Within r2SCAN meta-GGA, Au2RuO6 (P-1) is found to have a unit cell volume of 277.0 Å³ and a number of atoms in the cell of 18. Within DFT (PBEsol), YLuHf4C3N3 (P2/m) is found to have a volume of the conventional unit cell of 150.1 Å³, a number of atoms in the cell of 12 and a volume per atom of 12.51 Å³. Within r2SCAN+rVV10, ZnIn2GeN4 (P-42m) is found to have a cell volume V (8 atoms) of 105.9 Å³ and a volume per atom of 13.24 Å³. InZr3Te6 (P-31m) was studied in r2SCAN+rVV10, where its unit cell volume equals 340.0 Å³ and its number of formula units Z equals 1. Within DFT (PBEsol), MgLu2TiO6 (P4/mmm) is found to have a volume of the conventional unit cell of 110.1 Å³, a number of atoms in the cell of 10 and a volume per atom of 11.01 Å³. TiRuIr2Si5 (P3m1) was studied in PET-OMat-S (machine-learned potential), where its cell volume V (9 atoms) equals 143.0 Å³. ordered Ge0.5Si0.5O2 (Pmn21) was studied in DFT (PBEsol), where its volume of the conventional unit cell (12 atoms) equals 103.7 Å³ and its volume per atom equals 8.638 Å³. Within r2SCAN meta-GGA, CaMg2P2O8 (P-3) is found to have a unit-cell volume of 173.8 Å³ and a number of atoms in the cell of 13. Within LDA+U, Zn4SSe3 (R3m) is found to have a volume of the conventional unit cell (hexagonal axes) of 502.9 Å³, a number of formula units Z of 3 and a volume per atom of 20.95 Å³. SmB3O6 (C2/c) was studied in r2SCAN meta-GGA, where its unit cell volume (Z = 4) equals 395.6 Å³ and its volume per atom equals 9.890 Å³. ordered ReSSe0.5Te0.5 (P3m1) was studied in r2SCAN+D3(BJ), where its volume of the conventional unit cell equals 119.7 Å³, its number of atoms in the cell equals 6 and its volume per atom equals 19.95 Å³. Ag2InAsS4 (Aem2) was studied in PET-MAD-S 1.6 (machine-learned potential), where its volume of the unit cell (32 atoms) equals 771.5 Å³.